Simulation summary

hybrid DFT (HSE06) run on tetragonal PSeU [P4/nmm, tetragonal] finished: theoretical band gap = 0.00 eV
DFT (r2SCAN) run on cubic Fe3Ta [Fm-3m, cubic] finished: theoretical band gap = 0.00 eV
DFT-PBEsol run on tetragonal Al4MoNi5 [P4/mmm, tetragonal] finished: theoretical band gap = 0.00 eV
hybrid DFT (HSE06) run on tetragonal As2CoLa [P4/nmm, tetragonal] finished: theoretical band gap = 0.00 eV